First-principles data

formula; symmetry; method; remark; result
hexagonal Zr2S; P63/mmc, #194; DFT (r2SCAN); -; "ρ 5.81 g/cm3; decomposition energy ΔEd (compound minus competing phases) 21 meV per atom; cohesive energy Ec 6.01 eV per atom; total DOS at the Fermi energy 0.36 per eV per atom"
Ag3F4; I-42d; r2SCAN + SOC; -; "F orbital magnetic moment (spin quantization axis along c) -0.007 μ_B; F orbital moment for magnetization along the a axis -0.002 μ_B"
orthorhombic Sn2S2TeSe; Pmc21, #26; MACE-MPA-0 (machine-learned potential); doubtful: it includes the strain energy of another functional's geometry; formation energy -0.29 eV per atom
cubic magnesium metal (Mg); Im-3m, #229; DFT (r2SCAN); -; average Bader volume per Mg atom 22.5 Å^3
trigonal Y2N; P-3m1, #164; r2SCAN+rVV10; -; "imaginary dielectric function ε2 (interband only) at 0.5 eV 19; imaginary dielectric function ε2 (interband only) at 0.75 eV 20; imaginary dielectric function ε2 (interband only) at 1 eV 16; imaginary dielectric function ε2 (interband only) at 1.25 eV 14; imaginary dielectric function ε2 (interband only) at 1.5 eV 12; imaginary dielectric function ε2 (interband only) at 2 eV 4.3"
SnSi3; P1; DFT (r2SCAN); -; formation energy 0.05 eV per atom
triclinic strontium disulfate (SrS2O7); P-1, #2; hybrid DFT (HSE06); -; "ε∞ 1.98; RI 1.41; optical anisotropy Δn 0.022; reflectance R (hν < Eg) 0.029; optical polarizability 11.1 Å³ per formula unit"
Cu2Au6Ga; P42/mnm; DFT (r2SCAN); -; "shear modulus G 25 GPa; modulus of elasticity in tension 71 GPa"